First-principles data

amorphous gallium tin zinc oxide (Sn/(Ga+Sn+Zn) = 0.36, Zn/(Ga+Sn+Zn) = 0.24) / r2SCAN+rVV10 (remark: a learned potential made the glass) / minimum thermal conductivity κ<sub>min</sub> at 300 K from the Cahill model: 0.99 W/(m·K) / Cahill-Pohl minimum thermal conductivity at high temperature: 1.1 W/(m·K) / v<sub>L</sub>: 5.27 km s⁻¹ / shear-wave velocity V<sub>S</sub>: 2.73 km s⁻¹
amorphous hafnium lanthanum silicon aluminum oxide (La/(Hf+La+Si+Al) = 0.3, Si/(Hf+La+Si+Al) = 0.22, Al/(Hf+La+Si+Al) = 0.16) / r2SCAN+rVV10 (remark: a learned potential made the glass) / minimum thermal conductivity κ<sub>min</sub> at 300 K from the Cahill model: 0.89 W/(m·K) / Cahill-Pohl minimum thermal conductivity at high temperature: 0.99 W/(m·K) / v<sub>L</sub>: 4.90 km s⁻¹ / shear-wave velocity V<sub>S</sub>: 2.61 km s⁻¹
amorphous Te-Se-Ge-Si (28 at.% Se, 25 at.% Ge and 6 at.% Si, balance Te) / r2SCAN+rVV10 (remark: a learned potential made the glass; its conductivities tend to be high) / minimum thermal conductivity κ<sub>min</sub> at 300 K from the Cahill model: 0.26 W/(m·K) / Cahill-Pohl minimum thermal conductivity at high temperature: 0.26 W/(m·K) / v<sub>L</sub>: 2.28 km s⁻¹ / shear-wave velocity V<sub>S</sub>: 1.28 km s⁻¹
amorphous Al85Hf15 oxide / r2SCAN+rVV10 (remark: a learned potential made the glass) / minimum thermal conductivity κ<sub>min</sub> at 300 K from the Cahill model: 1.3 W/(m·K) / Cahill-Pohl minimum thermal conductivity at high temperature: 1.6 W/(m·K) / v<sub>L</sub>: 6.83 km s⁻¹ / shear-wave velocity V<sub>S</sub>: 3.74 km s⁻¹
amorphous Ge28As27Te26S19 / r2SCAN+rVV10 (remark: a learned potential made the glass; its conductivities tend to be high) / minimum thermal conductivity κ<sub>min</sub> at 300 K from the Cahill model: 0.33 W/(m·K) / Cahill-Pohl minimum thermal conductivity at high temperature: 0.34 W/(m·K) / v<sub>L</sub>: 2.68 km s⁻¹ / shear-wave velocity V<sub>S</sub>: 1.50 km s⁻¹
amorphous zirconium hafnium lanthanum oxide (Hf/(Zr+Hf+La) = 0.27, La/(Zr+Hf+La) = 0.23) / r2SCAN+rVV10 (remark: a learned potential made the glass) / minimum thermal conductivity κ<sub>min</sub> at 300 K from the Cahill model: 0.91 W/(m·K) / Cahill-Pohl minimum thermal conductivity at high temperature: 1.0 W/(m·K) / v<sub>L</sub>: 5.03 km s⁻¹ / shear-wave velocity V<sub>S</sub>: 2.61 km s⁻¹
amorphous Si50La39Zr11 oxynitride with 20% N / r2SCAN+rVV10 (remark: a learned potential made the glass) / minimum thermal conductivity κ<sub>min</sub> at 300 K from the Cahill model: 0.92 W/(m·K) / Cahill-Pohl minimum thermal conductivity at high temperature: 1.0 W/(m·K) / v<sub>L</sub>: 5.18 km s⁻¹ / shear-wave velocity V<sub>S</sub>: 2.76 km s⁻¹
amorphous AlMgON (23.8 at.% Al, 21.1 at.% Mg, 51.2 at.% O and 3.9 at.% N) / r2SCAN+rVV10 (remark: a learned potential made the glass) / minimum thermal conductivity κ<sub>min</sub> at 300 K from the Cahill model: 1.4 W/(m·K) / Cahill-Pohl minimum thermal conductivity at high temperature: 1.8 W/(m·K) / v<sub>L</sub>: 8.00 km s⁻¹ / shear-wave velocity V<sub>S</sub>: 4.34 km s⁻¹
amorphous aluminum hafnium lanthanum oxide (Hf/(Al+Hf+La) = 0.36, La/(Al+Hf+La) = 0.17) / r2SCAN+rVV10 (remark: a learned potential made the glass) / minimum thermal conductivity κ<sub>min</sub> at 300 K from the Cahill model: 0.99 W/(m·K) / Cahill-Pohl minimum thermal conductivity at high temperature: 1.1 W/(m·K) / v<sub>L</sub>: 5.30 km s⁻¹ / shear-wave velocity V<sub>S</sub>: 2.82 km s⁻¹
amorphous hafnium tantalum silicon oxide (Ta/(Hf+Ta+Si) = 0.22, Si/(Hf+Ta+Si) = 0.16) / r2SCAN+rVV10 (remark: a learned potential made the glass) / minimum thermal conductivity κ<sub>min</sub> at 300 K from the Cahill model: 0.87 W/(m·K) / Cahill-Pohl minimum thermal conductivity at high temperature: 0.96 W/(m·K) / v<sub>L</sub>: 4.55 km s⁻¹ / shear-wave velocity V<sub>S</sub>: 2.38 km s⁻¹
amorphous hafnium tantalum zirconium lead oxide (Ta/(Hf+Ta+Zr+Pb) = 0.17, Zr/(Hf+Ta+Zr+Pb) = 0.17, Pb/(Hf+Ta+Zr+Pb) = 0.05) / r2SCAN+rVV10 (remark: a learned potential made the glass) / minimum thermal conductivity κ<sub>min</sub> at 300 K from the Cahill model: 0.86 W/(m·K) / Cahill-Pohl minimum thermal conductivity at high temperature: 0.94 W/(m·K) / v<sub>L</sub>: 4.51 km s⁻¹ / shear-wave velocity V<sub>S</sub>: 2.38 km s⁻¹
amorphous Te-Sb-Ge (33 at.% Sb and 5 at.% Ge, balance Te) / r2SCAN+rVV10 (remark: a learned potential made the glass; its conductivities tend to be high) / minimum thermal conductivity κ<sub>min</sub> at 300 K from the Cahill model: 0.24 W/(m·K) / Cahill-Pohl minimum thermal conductivity at high temperature: 0.24 W/(m·K) / v<sub>L</sub>: 2.23 km s⁻¹ / shear-wave velocity V<sub>S</sub>: 1.20 km s⁻¹
amorphous hafnium zirconium barium oxide (Hf<sub>0.79</sub>Zr<sub>0.15</sub>Ba<sub>0.06</sub>O<sub>1.94</sub>) / r2SCAN+rVV10 (remark: a learned potential made the glass) / minimum thermal conductivity κ<sub>min</sub> at 300 K from the Cahill model: 0.88 W/(m·K) / Cahill-Pohl minimum thermal conductivity at high temperature: 0.97 W/(m·K) / v<sub>L</sub>: 4.75 km s⁻¹ / shear-wave velocity V<sub>S</sub>: 2.39 km s⁻¹
amorphous Se-Ge-Sb (36 at.% Ge and 26 at.% Sb, balance Se) / r2SCAN+rVV10 (remark: a learned potential made the glass; its conductivities tend to be high) / minimum thermal conductivity κ<sub>min</sub> at 300 K from the Cahill model: 0.34 W/(m·K) / Cahill-Pohl minimum thermal conductivity at high temperature: 0.35 W/(m·K) / v<sub>L</sub>: 2.76 km s⁻¹ / shear-wave velocity V<sub>S</sub>: 1.51 km s⁻¹
amorphous Se-Te-Ge (31 at.% Te and 26 at.% Ge, balance Se) / r2SCAN+rVV10 (remark: a learned potential made the glass; its conductivities tend to be high) / minimum thermal conductivity κ<sub>min</sub> at 300 K from the Cahill model: 0.24 W/(m·K) / Cahill-Pohl minimum thermal conductivity at high temperature: 0.24 W/(m·K) / v<sub>L</sub>: 2.16 km s⁻¹ / shear-wave velocity V<sub>S</sub>: 1.18 km s⁻¹
amorphous C66H26Si8 at 2.274 g/cm³ / r2SCAN+rVV10 (remark: a learned potential made the glass) / minimum thermal conductivity κ<sub>min</sub> at 300 K from the Cahill model: 1.8 W/(m·K) / Cahill-Pohl minimum thermal conductivity at high temperature: 3.2 W/(m·K) / v<sub>L</sub>: 10.5 km s⁻¹ / shear-wave velocity V<sub>S</sub>: 5.88 km s⁻¹
amorphous Al94Si6 oxynitride with 28% N / r2SCAN+rVV10 (remark: a learned potential made the glass) / minimum thermal conductivity κ<sub>min</sub> at 300 K from the Cahill model: 1.5 W/(m·K) / Cahill-Pohl minimum thermal conductivity at high temperature: 2.0 W/(m·K) / v<sub>L</sub>: 8.54 km s⁻¹ / shear-wave velocity V<sub>S</sub>: 4.79 km s⁻¹
amorphous Si88Zr12 oxynitride with 72% N / r2SCAN+rVV10 (remark: a learned potential made the glass) / minimum thermal conductivity κ<sub>min</sub> at 300 K from the Cahill model: 1.4 W/(m·K) / Cahill-Pohl minimum thermal conductivity at high temperature: 1.9 W/(m·K) / v<sub>L</sub>: 8.38 km s⁻¹ / shear-wave velocity V<sub>S</sub>: 4.75 km s⁻¹
amorphous ITZO (Sn:In:Zn = 50:25:25) / r2SCAN+rVV10 (remark: a learned potential made the glass) / minimum thermal conductivity κ<sub>min</sub> at 300 K from the Cahill model: 0.89 W/(m·K) / Cahill-Pohl minimum thermal conductivity at high temperature: 0.99 W/(m·K) / v<sub>L</sub>: 4.84 km s⁻¹ / shear-wave velocity V<sub>S</sub>: 2.45 km s⁻¹
amorphous indium tungsten magnesium oxide (W/(In+W+Mg) = 0.16, Mg/(In+W+Mg) = 0.13) / r2SCAN+rVV10 (remark: a learned potential made the glass) / minimum thermal conductivity κ<sub>min</sub> at 300 K from the Cahill model: 0.85 W/(m·K) / Cahill-Pohl minimum thermal conductivity at high temperature: 0.93 W/(m·K) / v<sub>L</sub>: 4.59 km s⁻¹ / shear-wave velocity V<sub>S</sub>: 2.34 km s⁻¹
amorphous Ge-Te-Ag (35 at.% Te and 21 at.% Ag, balance Ge) / r2SCAN+rVV10 (remark: a learned potential made the glass; its conductivities tend to be high) / minimum thermal conductivity κ<sub>min</sub> at 300 K from the Cahill model: 0.38 W/(m·K) / Cahill-Pohl minimum thermal conductivity at high temperature: 0.39 W/(m·K) / v<sub>L</sub>: 3.02 km s⁻¹ / shear-wave velocity V<sub>S</sub>: 1.59 km s⁻¹
amorphous Te-As-Se (8 at.% As and 8 at.% Se, balance Te) / r2SCAN+rVV10 (remark: a learned potential made the glass; its conductivities tend to be high) / minimum thermal conductivity κ<sub>min</sub> at 300 K from the Cahill model: 0.23 W/(m·K) / Cahill-Pohl minimum thermal conductivity at high temperature: 0.23 W/(m·K) / v<sub>L</sub>: 2.16 km s⁻¹ / shear-wave velocity V<sub>S</sub>: 1.15 km s⁻¹
amorphous SiON (35.3 at.% Si, 53.1 at.% O and 11.7 at.% N) / r2SCAN+rVV10 (remark: a learned potential made the glass) / minimum thermal conductivity κ<sub>min</sub> at 300 K from the Cahill model: 1.2 W/(m·K) / Cahill-Pohl minimum thermal conductivity at high temperature: 1.4 W/(m·K) / v<sub>L</sub>: 6.86 km s⁻¹ / shear-wave velocity V<sub>S</sub>: 4.04 km s⁻¹
amorphous yttrium silicon zirconium oxide (Si/(Y+Si+Zr) = 0.29, Zr/(Y+Si+Zr) = 0.21) / r2SCAN+rVV10 (remark: a learned potential made the glass) / minimum thermal conductivity κ<sub>min</sub> at 300 K from the Cahill model: 1.0 W/(m·K) / Cahill-Pohl minimum thermal conductivity at high temperature: 1.2 W/(m·K) / v<sub>L</sub>: 5.72 km s⁻¹ / shear-wave velocity V<sub>S</sub>: 3.02 km s⁻¹